Computed values

We ran r2SCAN meta-GGA on stranskiite (CuZn₂(AsO₄)₂) (T = 300 K) and found that its frequency at which the normalised accumulated lattice thermal conductivity for 100 nm crystallites reaches 50% is 73 1/cm and its frequency at which the normalised accumulated lattice thermal conductivity for 100 nm crystallites reaches 90% is 195 1/cm.

When tetragonal Ir₃Ge in I4/mcm is calculated with r2SCAN meta-GGA, the atomic volume is 14.3 Å³ per atom.

We ran r²SCAN+rVV10 shifted to the HSE06 gap on tetragonal Be(NO₃)₂·4H₂O in I4̄2d and found that its refractive index perpendicular to the c axis at 589 nm is 1.59 and its refractive index along the c axis at 589 nm is 1.38.

We ran r²SCAN+rVV10 on triclinic C₁₂H₉BBr₆MoN₄O₂ in P1̄ and found that its C–H nearest-neighbor distance is 1.08 angstrom, its C–O nearest-neighbor distance is 1.16 angstrom, its B–H nearest-neighbor distance is 1.19 angstrom, its C–N nearest-neighbor distance is 1.33 angstrom, its shortest C–C distance is 1.39 angstrom and its C–Br nearest-neighbor distance is 1.85 angstrom.

When rhombohedral NiCu₆Zn₁₂ in R3̄ is calculated with r2SCAN meta-GGA, the 3d-projected local density of states at the Fermi level per eV per nickel atom is 0.59, the 3d-projected local density of states at the Fermi level per eV per copper atom is 0.076 and the 3d-projected local density of states at the Fermi level per eV per zinc atom is 0.005.

We ran HSE06 hybrid DFT on the (010) surface of SrS3 in Aea2 (8.1 Å film) and found that its surface EA is 3.07 eV.

When holes in cubic Rb₂Se is calculated with r²SCAN + spin-orbit coupling (remark: The holes are so heavy that they may hop rather than move in bands, which the calculation assumes), the peak relaxation-time-normalized power factor at 300 K is 12 ×10¹⁰ W/(m K² s), the peak relaxation-time-normalized power factor at 600 K is 15 ×10¹⁰ W/(m K² s) and the peak relaxation-time-normalized power factor at 900 K is 15 ×10¹⁰ W/(m K² s).

We ran r²SCAN+rVV10 on orthorhombic TiVSe₂I₂ in Imm2 and found that its effective density of states in the valence band at 300 K is 2.7e+20 cm^-3, its separation of the two highest valence bands in the VBM spin channel is 0.22 eV and its E_VBM − E_VBM(opposite spin) is 0.78 eV.

When a film of Fm3̄m ThO₂ (111) on Fm3̄m SrF₂ (111) is calculated with r²SCAN+rVV10 with HSE06 band edges, the ΔEv (ThO₂ relative to SrF₂) is 3.00 eV and the ΔEc (ThO₂ relative to SrF₂) is -0.0392 eV.

When Dy3CuSiSe7 in P63 is calculated with r2SCAN meta-GGA, the square of the largest thickness-shear coupling factor k is 22.4 %, the maximum e31,f is 1.52 C m⁻² and the maximum thin-film energy harvesting figure of merit is 12.2 GPa.

We ran DD-RSH-CAM on a Hᵢ center in Y₃Ga₅O₁₂ garnet and found that its (+1/-1) CTL above the VBM is 5.58 eV and its (+1/-1) CTL below the CBM is 1.21 eV.

When orthorhombic La₂Ni₂Ga₃Sn in Cmmm is calculated with r2SCAN meta-GGA, the density of states at the Fermi level with spin-orbit coupling is 0.58 per eV per atom.

We ran r²SCAN+rVV10 on monoclinic EuLu₂Te₄ in P2/m and found that its atomic volume is 34.0 Å³ per atom.

When orthorhombic Dy₂AlS in Cmcm is calculated with r2SCAN meta-GGA (remark: 4f moments left out), the magnetic moment is 0.00 μB per atom.

We ran r2SCAN meta-GGA on tetragonal Bi₂NiO₆ in P4₂/mnm and found that its magnetic moment is 0.00 μB per atom.

When monoclinic KSbO₂ in C2/c is calculated with r2SCAN meta-GGA, the O 2p orbital occupancy per atom is 5.1 and the O 2p-band center vs. VBM (occupied states) is -2.81 eV.